Pd5ZnSe [#123]
functional: HSE06 with spin–orbit coupling
Seebeck tensor component S_aa at 300 K without doping: 11 μV/K
Seebeck tensor component S_aa at 600 K without doping: 21 μV/K
Seebeck tensor component S_aa at 900 K without doping: 29 μV/K
undoped thermopower at 300 K with ∇T along c: 13 μV/K
undoped thermopower at 600 K with ∇T along c: 28 μV/K
undoped thermopower at 900 K with ∇T along c: 41 μV/K

amorphous Al51Y26Hf18Ti5 oxide
functional: r2SCAN meta-GGA
remark: a learned potential made the glass
static k value: 15.666

ReVS3Se [#156]
functional: rVV10
min. optical phonon freq. at Γ (imag. as negative): 33.34 cm-1

orthorhombic CrB
functional: r2SCAN meta-GGA
vibrational Helmholtz free energy at 50 K: 86 meV atom⁻¹
vibrational Helmholtz free energy at 100 K: 86 meV atom⁻¹
vibrational Helmholtz free energy at 200 K: 82 meV atom⁻¹
vibrational Helmholtz free energy at 298 K: 72 meV atom⁻¹
vibrational Helmholtz free energy at 600 K: 10 meV atom⁻¹
vibrational Helmholtz free energy at 1000 K: -126 meV atom⁻¹

PuNi3 [R-3m]
functional: DFT (PBEsol)
spin polarization around the Fermi energy: 70.65 %
max. atomic spin moment m_s: 4.519 Bohr magnetons

C54 RuAl2
functional: r2SCAN meta-GGA
average phonon frequency of the Ru atoms: 193 cm-1
average phonon frequency of the Al atoms: 316 cm-1

KLuS2(10-11) slab [#166], half a plane of K termination above S
functional: r2SCAN meta-GGA
surface energy: 0.64 J/m^2

NpAsTe [#129], uniaxially strained by +3% along [001]
functional: r2SCAN meta-GGA
net spin moment: 1.19 μB/atom

Pd5Sn2 [#66]
functional: r2SCAN meta-GGA
Re ε_r at 633 nm wavelength: -6.9
imaginary relative permittivity (2nk) at 633 nm: 18

Y4MgCr3O12 [#2]
functional: r2SCAN+U
modulus of rigidity (G): 102 GPa
E-modulus: 259 GPa
Poisson ratio (ν): 0.28
theoretical density: 5.51 g/cm³
bulk modulus B: 192 GPa
universal elastic anisotropy (A_U): 0.10

CaMn3Ge2 [#194]
functional: r2SCAN meta-GGA
computed bandgap energy: 0.00 eV

Zn6S3Te2Se [#5]
functional: AM05
volume per atom: 23.2 Å3/atom

CsPbYI6 [#149]
functional: r2SCAN+rVV10
volume per atom: 50.0 Å3/atom

CaAgScSe3 [P21/m]
functional: r2SCAN meta-GGA
frequency ω of the strongest infrared-active mode: 174 cm-1
intensity of the strongest IR band: 835 km/mol
sum of infrared (IR) band intensities: 2281 km/mol
highest longitudinal-optic (LO) polar mode frequency: 272 cm-1

C16H15Br3S2 [#2]
functional: r2SCAN+rVV10
band center ε_4p − E_VBM of occupied Br states: -3.49 eV

MnFeAlSi [Pmmm]
functional: r2SCAN meta-GGA
Fe–Al nearest-neighbor distance: 2.57 angstrom
Mn–Si nearest-neighbor distance: 2.57 angstrom

rock-salt AgBr
functional: B1WC
computed bandgap energy: 1.75 eV
expt.: band gap = 2.6 eV

L10 PtHg
functional: revPBE
enthalpy of formation: 0.16 eV/atom

C12H6O4·2H2O [#2]
functional: HSE06 hybrid DFT
computed minimum vertical gap between the valence and conduction bands: 3.66 eV
bandgap calculated with spin–orbit coupling (SOC): 3.47 eV

Ba2Ag3Ga5 [#72]
functional: r2SCAN meta-GGA
per-atom electron population of the occupied Ba(5p) states: 5.9
occupied Ba 5p band center relative to the Fermi level: -13.48 eV
per-atom electron population of the occupied Ag(4d) states: 9.8
occupied Ag 4d band center relative to the Fermi level: -5.07 eV
per-atom electron population of the occupied Ga(4s) states: 1.3
occupied Ga 4s band center relative to the Fermi level: -6.02 eV

C20H26N4 [#2]
functional: r2SCAN+rVV10
modulus of rigidity (G): 5.3 GPa
E-modulus: 14.0 GPa
Poisson ratio (ν): 0.32
theoretical density: 1.28 g/cm³
bulk modulus B: 12.3 GPa
universal elastic anisotropy (A_U): 4.0

Ac2TeSF2 [#164]
functional: r2SCAN shifted to the HSE06 gap
computed absorption onset relative to the band gap: 0.07 eV
direct absorption edge (α = 10 μm⁻¹): 3.65 eV
α at 589 nm (direct transitions only): 0.00 per μm
limiting efficiency of a 0.5-micrometre-thick solar cell based on the direct absorption spectrum: 13.0 %

β-PtO2 [Pnnm], Sm on Pt's site
functional: r2SCAN with HSE06 band edges
number of unpaired spins in the 0 charge state (4f electrons not counted): 1
number of unpaired spins in the -1 charge state (4f electrons not counted): 0.00

Sn2TiSe3Te3 [#156]
functional: rev-vdW-DF2
R at 589 nm: 39.83 %
refractive index n (λ = 589 nm): 3.077
refractive index n (λ = 193 nm): 1.122
extinction coefficient k at 193 nm: 1.822